Computed values

* cubic BAs (F-43m): HSE06@PBE calculated bandgap 1.83 eV [measured: band gap 1.8 eV (approximate value)]